{"compound": "ZrIrSn", "space_group": "P6̄2c, no. 190", "system": "aluminum at the tin position, 1 in every 12 substituted", "method": "r2SCAN-L", "remark": "doubtful: it includes the strain energy of another functional's geometry", "energy of substitution [eV]": -0.61}
{"compound": "Ba₂BiTaO₆", "space_group": "R3̄, no. 148", "system": "tellurium at the bismuth position, 1 in every 4 substituted", "method": "DFT-PBEsol", "energy of substitution [eV]": 2.13}
{"compound": "WMoCu₂Al₈", "space_group": "P312, no. 149", "system": "gallium at the aluminum position (next to 6 Al, 3 Cu and 3 W), 1 in every 24 substituted", "method": "r2SCAN+SOC", "energy of substitution [eV]": 0.28}
{"compound": "K₂MoO₂S₂", "space_group": "C2/c, no. 15", "system": "tellurium at the sulfur position, 1 in every 8 substituted", "method": "DFT-r2SCAN", "energy of substitution [eV]": 1.17}
{"compound": "W₂Ir₅Pt", "space_group": "Amm2, no. 38", "system": "rhodium at the iridium position (site 2 of 3), 1 in every 20 substituted", "method": "AM05", "remark": "doubtful: it includes the strain energy of another functional's geometry", "energy of substitution [eV]": -0.04}
{"compound": "chalcopyrite AgAlSe₂", "system": "sodium at the silver position, 1 in every 10 substituted", "method": "DFT-HSE06", "energy of substitution [eV]": -1.56}
{"compound": "CoGaSn", "space_group": "F4̄3m, no. 216", "system": "lead at the gallium position, 1 in every 8 substituted", "method": "PET-MAD-S 1.6 (machine-learned potential)", "energy of substitution [eV]": 0.90}
{"compound": "Ba₂NH", "space_group": "R3m, no. 160", "system": "phosphorus at the nitrogen position, 1 in every 7 substituted", "method": "DFT-HSE06", "remark": "doubtful: it includes the strain energy of another functional's geometry", "energy of substitution [eV]": -0.73}
{"compound": "Ta₆Ga₅", "space_group": "P6₃/mmc, no. 194", "system": "cadmium at the gallium position (next to 8 Ta), 1 in every 20 substituted", "method": "DFT-HSE06", "energy of substitution [eV]": 2.02}
{"compound": "Sn₅Ge₄Si₃", "space_group": "P3m1, no. 156", "system": "lead at the silicon position (next to 3 Ge and 1 Sn), 1 in every 9 substituted", "method": "r2SCAN+rVV10", "energy of substitution [eV]": -0.12}
{"compound": "ScS", "space_group": "P6₃/mmc, no. 194", "system": "indium at the scandium position, 1 in every 16 substituted", "method": "DFT-HSE06", "energy of substitution [eV]": 4.28}
{"compound": "La2ScPd4Sb3", "space_group": "C222", "system": "Y substituting for La, 1 in 6", "method": "DFT-r2SCAN", "energy of substitution [eV]": 0.47}
{"compound": "Sc₄Ge₂O", "space_group": "I4/mmm, no. 139", "system": "aluminum at the germanium position, 1 in every 10 substituted", "method": "DFT-r2SCAN", "energy of substitution [eV]": 1.38}
{"compound": "Ba₄SbSe₂Br", "space_group": "I4/mmm, no. 139", "system": "sulfur at the selenium position, 1 in every 8 substituted", "method": "DFT-HSE06", "remark": "doubtful: it includes the strain energy of another functional's geometry", "energy of substitution [eV]": 0.19}
{"compound": "La₅Ag₂Sn", "space_group": "I4/mcm, no. 140", "system": "yttrium at the lanthanum position (12-fold site), 1 in every 20 substituted", "method": "DFT-HSE06", "energy of substitution [eV]": -0.02}
{"compound": "LaPd₆Bi", "space_group": "P4/mmm, no. 123", "system": "silicon at the bismuth position, 1 in every 4 substituted", "method": "DFT-r2SCAN", "energy of substitution [eV]": -0.24}